1. VTi2Pt2S10 in P-3m1, trigonal: PBEsol+SOC (remark: another spin order may be lower) total spin moment 1.00 μB per formula unit
2. Sc2GaC in P63/mmc, hexagonal: r2SCAN+rVV10 total magnetic moment per formula unit 0.00 μB
3. Rb2Tl2HgMn5Te8 in P21212, orthorhombic: r2SCAN+rVV10 magnetic moment per formula unit 0.00 μB
4. V4Os3Co in P4/mmm, tetragonal: GGA-PBEsol (remark: another spin order may be lower) magnetic moment per formula unit 1.58 μB
5. Na3Sr2LuW4Re2O24 in I-4, tetragonal: HSE magnetic moment per formula unit 0.00 μB
6. Co2Pd5Cu in I4/mmm, tetragonal: GGA-PBEsol (remark: another spin order may be lower) net magnetic moment 5.51 μB/formula unit
7. HfNb3Se2 in P21/m, monoclinic: r2SCAN+rVV10 total magnetic moment 0.00 μB per formula unit
8. Y6IrO12 in R-3: r²SCAN magnetic moment 0.00 μB/formula unit
9. Ba3Cr2MnO9 in C2, monoclinic: r²SCAN (remark: another spin order may be lower) total magnetic moment per formula unit 7.01 μB
10. MoPF in P-6m2, hexagonal: LDA total spin moment 0.29 μB per formula unit
11. In2Ga4O9 in P-3c1: r²SCAN total spin moment 0.00 μB per formula unit
12. Ba2BiN in Cmcm: r2SCAN+rVV10 total spin moment per formula unit 0.00 μB
13. NpV2O6 in C2/m, monoclinic: HSE total spin moment per formula unit 0.00 μB
14. MnFe2O5 in Cmcm, orthorhombic: r2SCAN+U magnetic moment 0.00 μB per formula unit
15. Mn4AlGa3Ge4 in I4mm, tetragonal: GGA-PBEsol (remark: another spin order may be lower) magnetic moment 6.55 μB per formula unit
16. Cu2AlBr6 in C2/m: r2SCAN+U+rVV10 total spin moment per formula unit 0.00 μB
17. 3R-WS2: r2SCAN+D4 magnetic moment 0.00 μB/formula unit
18. C4MnNTe5 in C2/c, monoclinic: r2SCAN+D3(BJ) (remark: another spin order may be lower) magnetic moment per formula unit 1.50 μB
19. MnN in P63/mmc, hexagonal: r²SCAN (remark: not the ground state) magnetic moment 2.65 μB/formula unit
20. BaCaMn4Bi4 in Pm, monoclinic: HSE (remark: not the ground state) magnetic moment 16.76 μB/formula unit
21. AgHgS in C2/m, monoclinic: r2SCAN+rVV10 magnetic moment 0.00 μB/formula unit
22. YTi6Ge4 in R-3m, rhombohedral: r²SCAN magnetic moment 6.15 μB/formula unit
23. Cd7SnP16 in P1, triclinic: r2SCANh magnetic moment 0.00 μB per formula unit
24. K2O2 in P-62m, hexagonal: r²SCAN net magnetic moment 0.00 μB/formula unit